Calculated properties

Crystal  Space group  Theory  Elastic constant (C11) [GPa]  Elastic constant (C12) [GPa]  Elastic constant (C13) [GPa]  Elastic constant (C22) [GPa]  Elastic constant (C23) [GPa]  Elastic constant (C33) [GPa]
Mo2NiB2  Immm  r²SCAN  539  209  237  560  157  537